1. Ni2AgAl4 (R3m): EAM (force field) (remark: doubtful: it relaxed to a cell whose proportions differ from the given one's by over 8%) bulk modulus 100 GPa
2. YScSe2O6F2 (Pm), (010)-plane biaxial strain: -0.8%: r2SCAN meta-GGA longest Y–neighbour distance in the first coordination sphere 2.344 Å, out-of-plane strain ε_⊥ for the (010) orientation 0.243 %
3. MgBe2Te3 (Cmc21): r2SCAN meta-GGA V/N 26.0 A^3/atom
4. C18H10F2N2O (P-1): r2SCAN+rVV10 hole eff. mass (15° from [011]) 5.2 m_0, hole eff. mass (26° from [1−10]) 20 m_0, hole eff. mass (7° from [11−1]) 46 m_0
5. V5S2 (I4/mmm): rVV10 c33 88.04 GPa, c44 5.53 GPa, Voigt-Reuss-Hill Poisson ratio ν_VRH 0.335
6. Ca2MgSb2(100) surface (Cmc21), Ca2MgSb2-terminated, with Ca2MgSb2 beneath, from the bulk band edges: r2SCAN+rVV10 surface electron affinity (EA) 3.26 eV
7. CsFe4Te4 (Cmmm): r2SCAN meta-GGA density 5.02 g/cm³, formation energy with respect to competing phases 26 meV atom⁻¹, crystal binding energy relative to isolated atoms 3.52 eV per atom, DOS at the Fermi level 0.09 per eV per atom
8. ZrMoAl (Imma): r2SCAN meta-GGA computed bandgap 0.00 eV
9. Ge4S2SeTe (Cm), under 2 GPa: MACE-MPA-0 (machine-learned potential) lowest zone-center optical phonon frequency (negative if imaginary) 62.27 cm-1
10. Mn2TeS6 (C2/m): r2SCAN+rVV10 shifted to the HSE06 gap refractive index n (λ → ∞) 4.12, electronic part of the relative permittivity (ε_el) 17.0, index of refraction n for 589 nm light 3.79, birefringence Δn at long wavelengths 1.169, birefringence (λ = 589 nm) 0.687, photon energy hν at the 1 per micron onset of direct absorption 0.65 eV
11. InSb5Te9 (P3m1): r2SCAN+D3(BJ) cell parameter a 4.280 Å, c 30.73 Å, density 6.376 g/cm³, mean nearest-neighbor separation 3.011 Å
12. Li2Mn3RhO8 (C2/m): r2SCAN+U energy above hull (E_hull) 1 meV atom⁻¹, density 4.76 g/cm³
13. disilicon dinitride oxide (Cmc21), point defect Fe_Si, defect formation energy minimized over growth conditions: r2SCAN with HSE06 band edges energy of defect formation with the Fermi level at the gap centre 2.33 eV
14. NbPtSi contact on AlP(001): r2SCAN with HSE06 band edges (remark: this method failed its lab check) Schottky barrier height for electrons 0.90 eV, Schottky barrier height for holes 1.36 eV
15. SrCl2(111)/Mg2Si(111): r2SCAN+rVV10 with HSE06 band edges valence band discontinuity ΔE_v (positive if higher in SrCl2) -4.60 eV, conduction band discontinuity ΔE_c (positive if higher in SrCl2) 1.51 eV
16. C14H16N2NiO6 (P21/c): r2SCAN+rVV10 energy above hull (E_hull) 137 meV atom⁻¹, crystal binding energy relative to isolated atoms 4.95 eV per atom, density 1.85 g/cm³